Simulation summary

- GeS (P21/m), Ge on S's site, in the growth that favours it most: r2SCAN+rVV10 with HSE06 band edges (remark: further charges may be stable; The perfect crystal gains by a distortion that a defect or a carrier set off in another calculation, so it is probably unstable at 0 K, and these numbers are for the undistorted form) defect formation energy of the 0 charge state for EF at the valence band edge 1.37 eV, defect formation energy of the -1 charge state for EF at the valence band edge 1.53 eV, defect formation energy of the -2 charge state for EF at the valence band edge 1.78 eV
- Ca4PtO6 (R-3c), at 300 K: r2SCAN meta-GGA lattice thermal conductivity along the a axis 3.2 W m-1 K-1, κL,b 3.2 W m-1 K-1, κph ∥ c 5.3 W m-1 K-1
- ordered Ba0.5Ca0.5ZnGe (P-3m1): DFT (PBEsol) formation energy from the elements -0.5 eV/atom
- BiTiRuO6 (P312): r2SCAN meta-GGA average volume per atom 13 Å^3/atom
- BaAg(SeO3)2 (C2/c): HSE06 hybrid DFT size of the largest magnetic moment inside any silver atomic sphere 0.49 μ_B, size of the largest magnetic moment inside any oxygen atomic sphere 0.11 μ_B
- scheelite-type LaAsO4: PBEsol0 theoretical electronic band gap 7.2 eV
- TaPtS3Se (P3m1): r2SCAN+rVV10 average volume per atom 20 Å^3/atom
- Ba3Rh3Sn (Cmcm): r2SCAN meta-GGA elastic shear modulus 18.8 GPa, Young's modulus 50.1 GPa, Poisson's ratio ν 0.33, theoretical density 7.24 g/cm^3, bulk modulus −V(∂P/∂V) 48.6 GPa, elastic anisotropy (universal index) 0.24
- Co6RhNi (Pmm2): MACE-MPA-0 (machine-learned potential) formation energy from the elements 0.0 eV/atom
- Ge22Te55Se23 glass: r2SCAN+rVV10 (remark: a learned potential made the glass) mass per unit volume 5.12 g/cm^3
- amorphous Al oxynitride with 50% N: r2SCAN+rVV10 (remark: a learned potential made the glass) average Al Born effective charge Z* 2.65 e, average N Born effective charge Z* -2.35 e, average O Born effective charge Z* -2.07 e
- PN2H (P2/c): r2SCAN meta-GGA (remark: without LO-TO splitting) highest-frequency Γ mode without LO–TO splitting 3490 1/cm
- CaGaF5 (C2/c): r2SCAN meta-GGA stiffness coefficient c11 192 GPa, stiffness coefficient c12 24.8 GPa, stiffness coefficient c13 62.8 GPa, stiffness coefficient c22 148 GPa, stiffness coefficient c23 55.9 GPa, stiffness coefficient c33 124 GPa
- MgCo2Ga3 (Cmcm): r2SCAN + spin-orbit coupling orbital moment per Co atom (M ∥ a) 0.047 μ_B, Co orbital magnetic moment (spin quantization axis along b) 0.043 μ_B
- Cs4WF10 (I4): r2SCAN meta-GGA average Bader volume of Cs 37.3 Å³, average Bader volume of W 7.7 Å³, average Bader volume of F 15.8 Å³
- gamma-Li3PS4: r2SCAN meta-GGA frequency ω of the strongest infrared-active mode 533 1/cm, intensity of the strongest IR band 456 km/mol, sum of IR intensities 3137 km/mol, wavenumber of the highest-lying longitudinal polar phonon 590 1/cm
- CuNb4Te2Se6 (C2/m): r2SCAN meta-GGA average volume per atom 23 Å^3/atom
- ScAsSe3 (P21/m): r2SCAN0 theoretical minimum direct energy gap 2.022 eV
- antifluorite Mg2Si, structure from r2SCAN relaxation: r2SCAN with independent particles and G0W0's gap, where absorption reaches 1 per μm (remark: by direct transitions alone, 1.90 eV above the indirect gap) theoretical optical bandgap (Eg^opt) 2.68 eV; vs observed: band gap = 0.77 eV (antifluorite, 0 K)
- Ba2SrRhO6 (Fm-3m): r2SCAN meta-GGA formation energy from the elements -2.2 eV/atom
- TiNb2Zn (P4mm): r2SCAN meta-GGA CIELAB lightness L* 80, colour parameter a* 2, b* 0.00, chroma C* 2
- Sr2CuGa3Al4 (P-4m2): r2SCAN meta-GGA mean imaginary part of the interband dielectric function from 800 to 2500 nm 27
- Ba4RhAuZn2 (P-6m2): r2SCAN meta-GGA electron–phonon coupling constant λ 0.27, partial λ of the lowest three phonon branches relative to λ_tot 31 %, Tc 0.00 K, anisotropic superconducting transition temperature 0.00 K, phonon-enhanced Sommerfeld coefficient 11 mJ/(K² mol of formula units), electronic density of states N(EF) for both spin directions 0.48 per eV per atom
- Sr3Al2As4 (C2/c): r2SCAN meta-GGA Fröhlich α for holes 0.89, dimensionless Fröhlich coupling strength for conduction electrons 1.2